DFT results

According to r2SCAN+rVV10, PdTeCl2 [P-1] has a bulk modulus of 26 GPa.
At the r2SCAN level, TiTaW2 [F-43m] shows a bulk modulus of 231 GPa.